Simulation summary

Cu6Fe2S8Sn [P-4m2, no. 115]
functional: r²SCAN
net moment: 0.00 μB/atom

Bi5Te4 [P-3m1, no. 164]
functional: optB86b-vdW
net moment: 0.00 μB/atom

Al2O12Sn4 [P-1, no. 2]
functional: r²SCAN+rVV10
net moment: 0.00 μB/atom

ScMoGe [P-62m]
functional: r²SCAN
remark: the magnetic order is undecided
net moment: 0.26 μB/atom

LiNaO4Tc [Cmcm, no. 63]
functional: r²SCAN
net moment: 0.00 μB/atom

CaMn2P2 [I4/mmm], spins alternating (110) planes
functional: PBEsol
net moment: 0.00 μB/atom

Cu2Nb [Fd-3m, no. 227]
functional: LDA
net moment: 0.00 μB/atom

Cl2Cs2I4Nb [I4/mmm, no. 139]
functional: r²SCAN+rVV10
net moment: 0.00 μB/atom

CuLiNp2O2Se2 [P-4m2, no. 115]
functional: r²SCAN
net moment: 0.00 μB/atom

Cl6MnSnTl2 [R-3, no. 148], (11-20)-oriented surface, 14.8 Å film
functional: HSE06
remark: not the ground state
net moment: 0.50 μB/atom

K2Mn2O3 [P21/c, no. 14]
functional: r²SCAN+U
net moment: 0.00 μB/atom

LiNaSb2Se4 [Imma, no. 74]
functional: r²SCAN+rVV10
net moment: 0.00 μB/atom